First-principles data

Formula & Symmetry & Functional & Enthalpy of formation [eV/atom] \\
\hline
Ge$_{4}$HfNi$_{6}$ & P-6m2, No. 187 & r2SCAN & -0.38 \\
Ac$_{2}$Rb$_{3}$S$_{6}$Sc & C2/m, No. 12 & r2SCAN+rVV10 & -2.09 \\
CaHf4N5 & R-3m & r2SCAN & -1.87 \\
CoO$_{3}$Tm & Pnma, No. 62 & r2SCAN+U & -2.67 \\